DFT (r2SCAN) run on BaSrHgGe (Imma) finished: volume of the unit cell = 532.3 Å³, number of formula units Z = 4
PET-MAD-S 1.6 (machine-learned potential) run on B2 AuZn (Pm3̄m) finished: cell volume V (Z = 1) = 31.20 Å³
PET-OMAD-S+D3(BJ) (machine-learned potential) run on C₆H₁₆Al₂Cl₄N₂ (P1̄) finished: volume of the unit cell = 322.2 Å³, number of atoms in the cell = 30
hybrid DFT (HSE06) run on silver aluminum diselenide (Pna2₁) finished: cell volume = 398.2 Å³, number of atoms in the cell = 16, volume per atom = 24.89 Å³
PET-MAD-S 1.6 (machine-learned potential) run on K₈NaLi₃P₄ (Imm2) finished: volume of the unit cell = 914.1 Å³, number of formula units Z = 2
r2SCAN+U run on Mn3VO6 (R3) finished: volume of the unit cell (hexagonal axes) = 312.6 Å³, number of formula units Z = 3, volume per atom = 10.42 Å³
DFT (r2SCAN) run on Li₂HgO₂ (Pmm2) finished: unit cell volume = 266.4 Å³, number of formula units Z = 4
MS-PBEl run on V₂NSb (P6₃/mmc) finished: conventional cell volume = 107.8 Å³, number of atoms in the cell = 8
hybrid DFT (HSE06) run on TaNb₃O₈F₄ (Pmm2) finished: cell volume V (16 atoms) = 240.8 Å³
AM05 run on Ti₆GaSn₂ (P6̄2m) finished: unit cell volume = 159.4 Å³, number of atoms in the cell = 9
PBEsol+U run on AgScSe2 (P3m1) finished: unit cell volume = 91.91 Å³, number of formula units Z = 1
DFT (LDA) run on L12 Pt3In (Pm-3m) finished: unit cell volume = 62.14 Å³, number of atoms in the cell = 4